Simulation summary

cubic WK3O4F (P-43m) by DFT-HSE06 -> electron band mass 0.62 m_e